DFT results

Crystal, Space group, Method, Result
FeCoF4, Pnc2, r2SCAN+U, Néel temperature 51 K; mean-field estimate of the ordering temperature 67 K; Curie-Weiss temperature θ_CW -58 K; magnon energy bandwidth 11 meV; maximum magnon velocity 3.2 km/s
beta-BaZrP2O8, -, DFT-r2SCAN, energy offset between the first and second valence bands 0.00 eV